Calculated properties

We ran HSE06 on the Si_Ge–Al_Ge complex in alpha-quartz GeO2 [No. 152] and found that its binding energy of the complex (Fermi level at the host's own trapped hole's level, positive if bound) is 0.00 eV, its binding energy of the complex (Fermi level in the middle of the gap, positive if bound) is 0.02 eV, its binding energy of the complex (Fermi level at the conduction band minimum, positive if bound) is 0.02 eV and its binding energy of the complex (neutral defects, positive if bound) is 0.07 eV.
When Sn on In's site next to interstitial H in InGaZnO4 [P2/m] (an ordered alloy) is calculated with PBE0, the binding energy of the complex ((Sn_In–H_i)^2+ from Sn_In^+ + H_i^+, positive if bound) is -0.41 eV.